Ga2AlInP4 in Amm2; HSE06; calculated Eg^dir 2.127 eV
HfZrTiNi3PdAs4 in Pm, No. 6; r2SCAN; occupation n_4p per As atom 3.8; DOS-weighted average of E − EF over occupied As 4p states -4.39 eV
Ti3RuO8 in Immm; r2SCAN; elastic constant C11 437 GPa; elastic constant C12 152 GPa; elastic constant C13 206 GPa; elastic constant C22 505 GPa; elastic constant C23 32.4 GPa; elastic constant C33 472 GPa
Tl3Y2SbS6 in C2/m, No. 12; r2SCAN+rVV10; elastic constant C46 13.5 GPa
CaNiP2O7 in P-1, No. 2; r2SCAN+U; elastic constant C11 141 GPa; elastic constant C12 44.2 GPa; elastic constant C13 73.6 GPa; elastic constant C22 182 GPa; elastic constant C23 40.7 GPa; elastic constant C33 180 GPa
NbV2Ir3 in P4/mmm, No. 123; r2SCAN; average net Bader charge per Nb atom 1.15 e; average net Bader charge per V atom 1.25 e; average net Bader charge per Ir atom -1.22 e
amorphous Ge25Te40Se35; r2SCAN+rVV10 (remark: a learned potential made the glass); Born effective charge averaged over Ge atoms 2.36 e; Born effective charge averaged over Se atoms -1.44 e; Born effective charge averaged over Te atoms -0.19 e
NiPtBi2O8 in P2/m, No. 10; optPBE-vdW; spin polarization near EF -5.87 %; maximum local spin moment 0.797 μ_B
CoGe in Pnma; r2SCAN; electron effective mass mn* (density of states) 3.3 mₑ; 300 K effective density of conduction-band states NC 1.5e+20 per cm³; energy difference from the first conduction band to the next with the same spin 0.30 eV; hole eff. mass 0.52 mₑ; mh* (DOS) 0.91 mₑ; effective density of states in the valence band at 300 K 2.2e+19 per cm³
KTa0.5Nb0.5O3/SrSnO3 heterostructure (substrate: LaScO3(001)); a dielectric-dependent hybrid+SOC; valence band step from SrSnO3 to KTa0.5Nb0.5O3 0.636 eV; calculated band gap of KTa0.5Nb0.5O3 3.169 eV; calculated band gap of SrSnO3 4.255 eV
(111)-oriented CrWO4 surface in Cmmm, No. 65, 2 O termination above CrW, from the bulk band edges; r2SCAN+U; E_vac − E_CBM 4.7 eV
Sr2Pt2Ga in C2/c, No. 15; r2SCAN; reflectance at 450 nm 50 %; reflectance at 550 nm 53 %; reflectance at 633 nm 54 %; reflectance at 650 nm 54 %